Crystal, Symmetry, Method, Result
monoclinic Pt3TiSe8, #10, r²SCAN+D3(BJ), unit cell volume (12 atoms) 259.4 Å³
rhombohedral Zn6S5Se, #160, DFT (r2SCAN), cell volume (hexagonal axes) 722.9 Å³; number of atoms in the cell 36; volume per atom 20.08 Å³
NiAs-type titanium monosulfide, -, DFT (LDA), unit cell volume 55.71 Å³; number of atoms in the cell 4
Ti2P2TeSe, Imm2, hybrid DFT (HSE06), cell volume V 207.8 Å³; number of formula units Z 2
monoclinic Sr6SeSTe4, #12, MACE-MPA-0 (machine-learned potential), unit cell volume 840.8 Å³; number of atoms in the cell 24
orthorhombic NiPtCo2, #51, DFT (PBEsol), unit-cell volume 93.22 Å³; number of formula units Z 2
monoclinic PaTmS4, #10, r²SCAN+rVV10, unit cell volume (Z = 1) 157.3 Å³
tetragonal Sn2LaNaO6, #121, SevenNet-l3i5+D3(BJ) (machine-learned potential), unit cell volume 261.3 Å³; number of formula units Z 2
cubic InCuAuHf, #216, mBEEF, unit-cell volume 276.9 Å³; number of atoms in the cell 16
rhombohedral GeBr3, #148, HSE06+D3, volume of the conventional unit cell (hexagonal axes) 929.7 Å³; number of atoms in the cell 24
hexagonal InPtLa, #189, DFT (PBEsol), volume of the conventional unit cell 208.9 Å³; number of formula units Z 3
trigonal Zn5MgO6, #156, rigid-ion Morse (force field), cell volume V (12 atoms) 140.4 Å³; volume per atom 11.70 Å³